formula  symmetry  system  theory  remark  result
bixbyite diindium trioxide  Ia-3, #206  Mg<sub>In</sub>-V<sub>In</sub> pair  r2SCAN  Mg_In–v_In(+2) can rearrange into a lower defect; the host may rearrange around Mg_In–v_In(+2); the host may rearrange around Mg_In–v_In(+1)  (+2/+1) CTL above the VBM -0.18 eV
VCo<sub>2</sub>Al<sub>3</sub>  P4/mmm, #123  -  r2SCAN  -  principal EFG component V<sub>zz</sub> at the V site -0.59 ×10²¹ V/m²; (V<sub>xx</sub> − V<sub>yy</sub>)/V<sub>zz</sub> at the V site 0.00; absolute value of the nuclear quadrupole coupling constant of vanadium 0.736 MHz; highest-frequency V NQR line 0.158 MHz; principal EFG component V<sub>zz</sub> at the Co site 2.51 ×10²¹ V/m²; (V<sub>xx</sub> − V<sub>yy</sub>)/V<sub>zz</sub> at the Co site 0.00
Sc<sub>3</sub>IrGa<sub>3</sub>  C2/m, #12  -  r2SCAN  -  Drude plasma frequency 3.06 eV; r.m.s. Fermi speed 3.68 ×10⁵ m/s; resistivity–mean free path product (ρλ) 20.5 ×10⁻¹⁶ Ω m²; minimum plasma energy ħω_p 1.47 eV; highest plasma frequency ω<sub>p</sub> in any direction 4.62 eV; resistivity × MFP along the best axis 9.61 ×10⁻¹⁶ Ω m²
Y<sub>3</sub>Cu<sub>2</sub>Al<sub>4</sub>  C2/m, #12  -  r2SCAN  metallic, and in good metals electrons carry most of the heat  Pugh ratio (K/G) 1.43; v<sub>l</sub> 5.82 km/s; shear-wave speed c<sub>s</sub> 3.50 km/s; average sound speed v<sub>avg</sub> 3.88 km/s; T<sub>D</sub> 423 K; minimum lattice contribution to the thermal conductivity 0.96 W/m·K
Sr<sub>4</sub>Hf<sub>3</sub>TiO<sub>12</sub>  P-1, #2  -  r2SCAN  -  volume 13.2 Å³/atom
wurtzite-derived Zn<sub>3</sub>MoN<sub>4</sub>  -  -  MPB, on r2SCAN with the gap of HSE06  -  min. pitch of two adjacent waveguides operating at 532 nm 508 nm
Sn<sub>2</sub>HfSiO<sub>6</sub>  R3, #146  2D slab, 1 layer  r2SCAN+rVV10  -  energy of cleavage 0.26 J/m2
SrNiAuSn<sub>2</sub>  P4/nmm, #129  -  r2SCAN  -  average partial charge on strontium by Bader partitioning 1.40 e; average partial charge on nickel by Bader partitioning -0.63 e; average partial charge on gold by Bader partitioning -0.85 e; average partial charge on tin by Bader partitioning 0.04 e
CaLaNi2As2  P-3m1  -  r2SCAN  -  g(E<sub>F</sub>) 0.29 per eV per atom
amorphous silicon boron phosphorus oxide (B/(Si+B+P) = 0.21, P/(Si+B+P) = 0.18)  -  -  r2SCAN with HSE06's shift  a learned potential made the glass  calculated band gap energy by the Tauc method 7.979 eV; RI at 633 nm 1.464
BaMgC<sub>2</sub>N<sub>4</sub>  R-3m, #166  -  DD-r2SCANH  -  calculated band-gap energy 4.62 eV
K4Sc3UTe8  R-3m  -  r2SCAN+rVV10  -  average Bader volume of K 22.2 Å3; average Bader volume of Sc 12.3 Å3; average Bader volume of U 23.6 Å3; average Bader volume of Te 47.9 Å3
NbCo<sub>2</sub>Pt  Fm-3m, #225  -  PET-OMat-S (machine-learned potential)  -  volume 13.7 Å³/atom
o-hafnium(IV) oxide  Pca2<sub>1</sub>, #29  Sr<sub>Hf</sub>-Zr<sub>Hf</sub> pair  HSE06  -  metastable (0/-1) CTL above the VBM 1.32 eV; metastable (0/-1) CTL below the CBM 4.76 eV; metastable (-1/-2) CTL above the VBM 1.07 eV; metastable (-1/-2) CTL below the CBM 5.01 eV
BeGeN2  Pna21  temperature: 300  r2SCAN  -  lattice thermal conductivity along the most conductive direction at 300 K (BTE, r2SCAN) 68.94 W/m·K; κ<sub>L</sub> (avg., isotopically pure, 300 K, r2SCAN-BTE) 79.80 W/m·K; 4ph scattering rate Γ<sub>4ph</sub> normalised by the total rate for heat-carrying modes at 300 K (BTE with r2SCAN force constants) 1.0 %; phonon MFP at 50% of cumulative κ<sub>L</sub> at 300 K from the Boltzmann transport equation with r2SCAN 305.6 nm; a-axis lattice thermal conductivity at 300 K (r2SCAN, phonon BTE) 66.04 W/m·K; BTE-calculated b-direction phonon thermal conductivity κ<sub>ph</sub> at 300 K in r2SCAN 68.86 W/m·K
CaSn<sub>2</sub>As<sub>2</sub>  R-3m, #166  (0001) facet  r2SCAN  -  surface energy σ 0.19 J/m2